{"compound": "PtSe2", "space_group": "Pnma", "method": "r²SCAN", "heat of formation [eV/atom]": -0.37}
{"compound": "HgZn3SeTe3", "space_group": "R3m", "method": "N12", "heat of formation [eV/atom]": -0.35}
{"compound": "AuAs3O8", "space_group": "C2/m", "method": "PBEsol", "heat of formation [eV/atom]": -0.94}
{"compound": "NaScSn2F8", "space_group": "P-1", "method": "r2SCAN+rVV10", "heat of formation [eV/atom]": -3.12}
{"compound": "TlSrFeCl5", "space_group": "C2/c", "method": "r2SCAN+U+rVV10", "heat of formation [eV/atom]": -1.74}
{"compound": "IrZnGa", "space_group": "P-62m", "method": "PET-OMat-S (machine-learned potential)", "heat of formation [eV/atom]": -0.30}
{"compound": "NbOsP", "space_group": "F-43m", "method": "HSE06", "heat of formation [eV/atom]": -0.60}
{"compound": "Hf(CO3)2", "space_group": "P2_1/c", "method": "r²SCAN", "heat of formation [eV/atom]": -2.16}
{"compound": "TlPu2O2", "space_group": "I4/mmm", "method": "r²SCAN", "heat of formation [eV/atom]": -2.36}
{"compound": "Ge3Pb5", "space_group": "Fmm2", "method": "PET-MAD-S 1.6 (machine-learned potential)", "heat of formation [eV/atom]": 0.21}
{"compound": "PSO", "space_group": "I4/mmm", "method": "r²SCAN", "heat of formation [eV/atom]": -0.10}
{"compound": "HgF", "space_group": "I4/mmm", "method": "RPA@r2SCAN", "heat of formation [eV/atom]": -1.23, "measured": "formation enthalpy -485.3 kJ/mol for Hg2F2 (298.15 K)"}
{"compound": "PdZn2", "space_group": "Cmm2", "method": "r²SCAN", "heat of formation [eV/atom]": -0.45}
{"compound": "Sr3SnN", "space_group": "Pm-3m", "method": "r2SCAN+rVV10", "heat of formation [eV/atom]": -0.82}
{"compound": "Ba4Mn3PuO12", "space_group": "C2/m", "method": "r2SCAN+U", "heat of formation [eV/atom]": -2.79}
{"compound": "SrCaHf2O6", "space_group": "Imm2", "method": "MACE-MPA-0 (machine-learned potential)", "heat of formation [eV/atom]": -3.54}
{"compound": "Mg10Si3O14(OH)4", "space_group": "Pnn2", "method": "LAK", "heat of formation [eV/atom]": -2.70, "measured": "Mg10Si3O14(OH)4 (superhydrous B, Pnnm): formation enthalpy -9328 kJ/mol (298 K, drop-solution calorimetry)"}
{"compound": "WRu3", "space_group": "P6_3/mmc", "method": "r²SCAN", "heat of formation [eV/atom]": -0.05}
{"compound": "BaZnOS", "space_group": "Pca2_1", "method": "r²SCAN", "heat of formation [eV/atom]": -1.96}
{"compound": "MgCdS2", "space_group": "I4_1/amd", "method": "MACE-MPA-0 (machine-learned potential)", "heat of formation [eV/atom]": -0.95}
{"compound": "CdPuO4", "space_group": "Cmmm", "method": "r²SCAN", "heat of formation [eV/atom]": -2.22}
{"compound": "Zn5HgO6", "space_group": "C2/m", "method": "r²SCAN", "heat of formation [eV/atom]": -1.28}
{"compound": "NiRh2Sb3", "space_group": "P2_1/m", "method": "r2SCAN+rVV10", "heat of formation [eV/atom]": -0.44}
{"compound": "K2AuPO4", "space_group": "P2_1/m", "method": "r²SCAN", "heat of formation [eV/atom]": -2.01}